Calculated properties

Mg2Ni2Zn [Immm] by DFT-r2SCAN => width of the energy range where the principal components of Re ε differ in sign 0.00 eV, mean ε2 over 800–2500 nm (interband only, no Drude term) 28
C14H14N2O2S [P-1] by r2SCAN+rVV10 => N 2p PDOS per atom integrated over occupied states 3.4, DOS-weighted average of E − E_VBM over occupied N 2p states -5.49 eV, S 3p PDOS per atom integrated over occupied states 3.7, DOS-weighted average of E − E_VBM over occupied S 3p states -3.60 eV
MnTi2S6 [C2/m] by r2SCAN+rVV10 => C46 20.5 GPa
CrCoIr6 [P-6m2] by DFT-r2SCAN => heat of formation -0.08 eV per atom
InNbO3 [R-3] by DFT-r2SCAN => effective LO phonon energy ħω_LO 51 meV
BaNbSbO6 [P-31c], F on the O site (F_{O}), optimal growth conditions for forming the defect by r2SCAN with HSE06 band edges => formation energy with the Fermi level at midgap -0.30 eV
SbBO4 [I41/amd] by DFT-r2SCAN => energy above the convex hull 91 meV per atom, E_coh 5.14 eV per atom, D_calc 6.06 g/cc, heat of formation with spin-orbit effects included -1.787 eV per atom
FePtO4 [Cmmm] by r2SCAN+U => magnitude of ms(Fe) with SOC 3.87 μ_B, magnitude of ms(O) with SOC 0.15 μ_B
MgAu5 [C2/m] by DFT-r2SCAN => interband part of Im ε(ω) at a photon energy of 0.5 eV 89, interband part of Im ε(ω) at a photon energy of 0.75 eV 44, interband part of Im ε(ω) at a photon energy of 1 eV 22, interband part of Im ε(ω) at a photon energy of 1.25 eV 12, interband part of Im ε(ω) at a photon energy of 1.5 eV 7.9, interband part of Im ε(ω) at a photon energy of 2 eV 5.3
BaB2S3O13 [Pnma] by DFT-r2SCAN => CBM effective mass 0.61 m₀
HgBeS2 [I-42d], (102)-oriented surface, S termination above Hg2Be2S2 by DFT-r2SCAN => Δz of surface S (positive away from the slab center) 0.10 Å
CaSc2O4 [Cmcm] by DFT-r2SCAN => energy separation between the two highest valence bands 0.12 eV
Ga4GeSb2Te [I-42m] by r2SCAN+rVV10 and r2SCAN (remark: signs depend on the cell's orientation) => piezoelectric charge constant (d14) 6.5 pC/N, piezoelectric charge constant (d36) 7.0 pC/N
Cs2CoPdO4 [C2/m] by r2SCAN+U+rVV10 => energy above the convex hull 93 meV per atom, D_calc 4.65 g/cc
BaAgZnF6 [C2] by DFT-HSE06 => high-frequency dielectric constant 2.33, refraction index 1.53, double refraction 0.128, sub-bandgap reflectance 0.043, electronic polarizability αe 11.1 Å³ per formula unit
SrMn(CO3)2 [P-31c] by r2SCAN+U => shear modulus μ 29 GPa, Young's modulus of elasticity 79 GPa